First-principles data

formula & space group & functional & result \\
\hline
Ba1 Cl6 Rb2 & P$\bar{1}$ & r2SCAN+rVV10 & volume of the unit cell 278.9 Å³; number of atoms in the cell 9 \\
Ca1 F6 Pd1 & R$\bar{3}$ & PW91 & volume of the unit cell (hexagonal axes) 371.9 Å³; number of atoms in the cell 24; volume per atom 15.49 Å³ \\
Ge1 Ir1 & Pnma & r²SCAN & volume of the unit cell 125.2 Å³; number of formula units Z 4 \\
Mo2 Nb1 Ti2 & R$\bar{3}$m & r²SCAN & volume of the unit cell (hexagonal axes) 246.4 Å³; number of atoms in the cell 15 \\
Mo1 Nb2 Ti1 & F$\bar{4}$3m & PET-OMat-S (machine-learned potential) & volume of the unit cell (Z = 4) 274.2 Å³ \\
chalcopyrite ZnGeSb$_2$ & I$\bar{4}$2d & r²SCAN & volume of the unit cell 455.4 Å³; number of formula units Z 4 \\
lithium orthotantalate & C2/m & PBEsol & volume of the unit cell 148.5 Å³; number of formula units Z 2 \\
Hf2 In1 Os1 & P4/mmm & HSE12 & volume of the unit cell 79.00 Å³; number of formula units Z 1; volume per atom 19.75 Å³ \\
Mn7As3P & Amm2 & r²SCAN & volume of the unit cell (Z = 2) 311.6 Å³; volume per atom 14.16 Å³ \\
HfS & P4/nmm & r²SCAN & volume of the unit cell (4 atoms) 70.16 Å³ \\
Ag2 Ce1 In1 & P4$_2$/mmc & PBEsol & volume of the unit cell (16 atoms) 351.8 Å³; volume per atom 21.99 Å³ \\
Ti2SiC & P63/mmc & r²SCAN & volume of the unit cell (8 atoms) 103.1 Å³; volume per atom 12.89 Å³ \\